DFT results

With r²SCAN+rVV10, we obtain for K2NaBiBr6 [P21/c] a convex hull distance ΔE$_{hull}$ of 12 meV/atom, a cohesive energy per atom of 2.95 eV atom⁻¹, a calculated density of 4.02 g cm⁻³ and a formation enthalpy with spin-orbit coupling of -1.467 eV atom⁻¹.
With r²SCAN, we obtain for Y$_{4}$MgRuCu$_{2}$ [R-3m, #166] a maximum ρλ over the transport axes of 15.0 ×10⁻¹⁶ Ω m².
With r²SCAN with HSE06 band edges, we obtain for a nitrogen-for-sulfur substitution in IrSiS [P2$_{1}$/c, #14] a (1-/0) thermodynamic transition level above the valence band edge of 0.22 eV and a (1-/0) thermodynamic transition level below the conduction band edge of 1.59 eV.
Calculations on TlLa$_{11}$Nb$_{4}$O$_{28}$ [Pm, #6] with HSE06 yield a calculated E$_{gap}$ with SO coupling of 3.45 eV, a calculated density of 6.42 g cm⁻³ and a decomposition energy ΔE$_{d}$ (compound minus competing phases) of 23 meV/atom.
With r²SCAN+rVV10, we obtain for C$_{32}$H$_{30}$Cl$_{2}$N$_{6}$Pd [C2, #5] a convex hull distance ΔE$_{hull}$ of 236 meV/atom, a cohesive energy per atom of 4.98 eV atom⁻¹ and a calculated density of 1.56 g cm⁻³.
Calculations on SrGeSSe [P4/mmm] with WC yield a frequency of the lowest Γ-point optical mode (negative values denote imaginary frequencies) of -180.8 cm⁻¹.
With HSE06, we obtain for SmCuS2 [P21/c] (remark: 4f levels left out) a calculated direct band gap of 2.10 eV and a calculated E$_{gap}$ with SO coupling of 2.09 eV.
Calculations on Ca3Ru2Ge7 [Cmmm] with r²SCAN yield an imaginary part of the interband dielectric function at 0.5 eV of 65, an imaginary part of the interband dielectric function at 0.75 eV of 52, an imaginary part of the interband dielectric function at 1 eV of 35, an imaginary part of the interband dielectric function at 1.25 eV of 26, an imaginary part of the interband dielectric function at 1.5 eV of 22 and an imaginary part of the interband dielectric function at 2 eV of 14.
With r²SCAN, we obtain for the (100) surface of MoNi3 [Pmmn] (ending in MoNi3 over MoNi3) an average surface stress (f$_{xx}$ + f$_{yy}$)/2 (positive in tension) of 2.6 N/m.
Calculations on orthorhombic GeSe(001)/tetragonal AlInP$_{2}$(001) [zincblende (100)] with r²SCAN+rVV10 with HSE06 band edges yield a valence band offset E$_{v}$(film) − E$_{v}$(substrate) of 0.315 eV and a conduction band offset E$_{c}$(film) − E$_{c}$(substrate) of -0.540 eV.
With r²SCAN, we obtain for SrMgAu$_{2}$Zn [I-4m2, #119] a bulk modulus B of 64 GPa.
With r²SCAN, we obtain for Ti$_{5}$NbIn$_{6}$ [Immm, #71] (remark: metallic, and in good metals electrons carry most of the heat) a bulk/shear modulus ratio of 1.68, a longitudinal sound velocity of 4.94 km s⁻¹, a transverse sound velocity of 2.84 km s⁻¹, a v$_{m}$ of 3.16 km s⁻¹, a θ$_{D}$ of 351 K and a theoretical minimum κ$_{L}$ of 0.82 W/(m K).
Calculations on Ca$_{11}$Bi$_{10}$ (110) [I4/mmm, #139] (half a layer of Bi termination above 2 Bi and Ca$_{4}$Bi$_{2}$) with r²SCAN+rVV10 yield a surface energy per unit area of 0.75 J m-2.
With r²SCAN, we obtain for SrY4Al5 [P4/mmm] an E$_{f}$ of -0.37 eV atom⁻¹.
With r²SCAN+rVV10 with HSE06 band edges, we obtain for a selenium-for-tellurium substitution in CaTe$_{2}$ [Pa-3, #205] (at the allowed chemical potentials that minimize its formation energy) (remark: further charges may be stable) a defect formation energy E^f for a mid-gap Fermi level of 0.46 eV.
Calculations on Ti$_{2}$TaNbC$_{2}$ [P3m1, #156] with r²SCAN yield an electronic density of states near the Fermi level (within about 0.4 eV) of 0.665 states/eV per atom.
With r²SCAN+U, we obtain for ZnFeSnF$_{6}$ [C2, #5] a stiffness coefficient c$_{46}$ of 8.8 GPa.
Calculations on HfCuSiP [P4/nmm, #129] with PET-OMAD-S (machine-learned potential) yield a volume per atom of 14.6 Å³/atom.
With r²SCAN, we obtain for Al$_{2}$(HPO$_{3}$)$_{3}$ [P6$_{3}$/m, #176] (temperature: 300 K) a median group velocity v$_{g}$ of the heat carriers in the direction of maximum thermal conductivity of 3.5 km s⁻¹ and a median lifetime of phonons carrying heat along the best-conducting direction of 9.9 ps.
With PBEsol, we obtain for the (110) surface of Co3AlSi5 [C2/c] (9.7 Å film) a surface energy per unit area of 2.30 J m-2.
With r²SCAN+rVV10, we obtain for K$_{2}$NaGaP$_{2}$ [Ibam, #72] a mean K Bader volume of 23.2 Å3, a mean Na Bader volume of 9.5 Å3, a mean Ga Bader volume of 15.0 Å3 and a mean P Bader volume of 39.3 Å3.
Calculations on Nb$_{3}$SBr$_{6}$Cl [P3m1, #156] with r²SCAN+rVV10 yield an ab-plane effective electron mass of 7.3 m_e and a m$_{e}$*[001] of 1.4 m_e.
With r²SCAN, we obtain for Ti2AlSiGe [Imm2] (on the lattice of Hf2AlSiGe) a frequency of the lowest Γ-point optical mode (negative values denote imaginary frequencies) of 84.54 cm⁻¹.
With r²SCAN+D3(BJ), we obtain for SeTe$_{2}$ [P1, #1] (under biaxial strain of +1% in the (001) plane) an energy relative to the unstrained structure of 1.172 meV/atom and an avg. in-plane stress (+ = tension) of 0.573 GPa.